According to HSE06 hybrid DFT, Gd$_2$B$_3$C$_2$ in Cmmm (remark: other calculations of this phase find no net moment) has a net magnetic moment of 14.42 μB/formula unit.

At the r2SCAN meta-GGA level, ScCo$_2$NiC in P4/mmm shows a magnetic moment of 3.12 μB/formula unit.

At the r²SCAN+rVV10 level, CaGa$_2$As$_2$ in R-3m shows a total spin moment of 0.00 μB per formula unit.

According to DFT (PBEsol), V$_3$CrRu$_4$ in Im-3m has a net magnetic moment of 3.41 μB/formula unit.

According to DFT (PBEsol), MnNiSn$_4$ in I422 (remark: another spin order may be lower) has a total magnetic moment of 1.88 μB/formula unit.

According to r2SCAN meta-GGA, Cu$_3$Ir$_3$S$_8$ in R-3m has a net moment per formula unit of 0.00 μB.

At the r2SCAN meta-GGA level, TiRe$_3$ in Immm shows a magnetic moment of 0.00 μB/formula unit.

At the AM05 level, pyrite-type MnTe$_2$ (remark: in its own antiferromagnetic order) shows a magnetic moment of 0.00 μB/formula unit.